HSE run on RbBr3 (P-1, triclinic) finished: volume of the conventional unit cell = 362.4 Å³, number of formula units Z = 2, volume per atom = 45.30 Å³
r²SCAN-L run on HgPt4Te3 (Pm, monoclinic) finished: unit cell volume (8 atoms) = 190.6 Å³
r²SCAN+U run on Sr2YCu2MnO7 (Ima2, orthorhombic) finished: conventional cell volume = 672.9 Å³, number of atoms in the cell = 52, volume per atom = 12.94 Å³
PET-MAD-S 1.6 (machine-learned potential) run on Ca2AuP (Fm-3m, cubic) finished: cell volume V = 360.6 Å³, number of atoms in the cell = 16, volume per atom = 22.54 Å³
r²SCAN+rVV10 run on HfSnS2Se2 (P2/m) finished: unit cell volume = 146.5 Å³, number of atoms in the cell = 6, volume per atom = 24.41 Å³
WC run on La2InGe (P4/mmm, tetragonal) finished: unit cell volume = 109.8 Å³, number of formula units Z = 1, volume per atom = 27.46 Å³
r²SCAN run on Bi2GaReO8 (Pm, monoclinic) finished: cell volume V = 184.6 Å³, number of formula units Z = 1
r²SCAN run on CoNi2CuSn4 (P3m1, trigonal) finished: cell volume (Z = 1) = 138.3 Å³, volume per atom = 17.28 Å³